First-principles data

r²SCAN+rVV10 predicts that Ni2PtTe6 (C2/m) has a DOS(E_F) of 0.47 per eV per atom.
DFT-PBEsol predicts that ZnS (P3m1) (ε_biax = -1% in the (10-10) plane) has a minimum optical phonon frequency ω_min at the Γ point (imaginary modes negative) of 26.98 cm-1.
derived from AMSET without the carriers' screening of phonons (r²SCAN's bands fitted to HSE06's, with spin-orbit coupling), and from the phonons' Boltzmann equation (r²SCAN+rVV10) gives Tl2GeTe3 (P21/c) (temperature: 600, bands: hse06, carriers: holes, doping: 19) a peak p-type ZT at 600 K with the lattice thermal conductivity scaled from 300 K of 1.21.
SOGGA predicts that RuCo2Ga (Fm-3m) has a magnetization M of 1.04 μB/atom.
r²SCAN+rVV10 predicts that Cs2NaInBi2 (Ibam) has a calculated lowest direct energy gap with spin–orbit effects of 0.27 eV.
DFT (r2SCAN) gives V_Co^0 in Nb6Co7 mu phase (Wyckoff position 18h (0.17, 0.83, 0.93), in the Co-rich limit) a formation energy before relaxation of 2.39 eV.
DFT (r2SCAN) predicts that Ag2CuSb (P4/mmm) has an electric field gradient (EFG) V_zz at antimony nuclei of 3.60 ×10²¹ V/m², an asymmetry parameter of the electric field gradient at Sb of 0.00, an absolute value of eQV_zz/h at the antimony nucleus of 47.3 MHz and a highest pure quadrupole resonance frequency of antimony of 14.2 MHz.
r²SCAN+rVV10 gives C13H22SSi2 (P-1) a n(Si 3p) per atom summed over filled states of 1.9, a n(C 2p) per atom summed over filled states of 3.4, a normalized first moment of the occupied C 2p projected density of states about the VBM of -4.59 eV, a n(H 1s) per atom summed over filled states of 0.6, a normalized first moment of the occupied H 1s projected density of states about the VBM of -4.93 eV and a n(S 3p) per atom summed over filled states of 4.0.
r²SCAN+U+rVV10 gives RbMnInCl4 (P21/m) a Weiss constant θ of -4.5 K.
hybrid DFT (HSE06) gives a nearest-neighbor H_i–V_O pair in c-In2O3 a complex binding energy for (V_O–H_i)^3+ formed from V_O^2+ + H_i^1+ (positive means attraction) of -0.54 eV.
r²SCAN+rVV10 predicts that CsYCdSe3 (Cmcm) has an energy above hull (E_hull) of 0.0 meV/atom, an energy of cohesion of 4.04 eV atom⁻¹ and a theoretical density of 5.09 g/cc. When it is measured, the density is 5.114 g/cm³ (orthorhombic, 153 K, calculated from X-ray cell).
r²SCAN+rVV10 predicts that C2H10N12O (P-1) has an electron DOS effective mass of 9.6 m₀, a N_C (300 K) of 7.4e+20 cm⁻³, an energy separation to the next conduction band of 0.00 eV, a m_h of 7.7 m₀, a hole density-of-states effective mass of 7.0 m₀ and a VB effective density of states at 300 K of 4.6e+20 cm⁻³.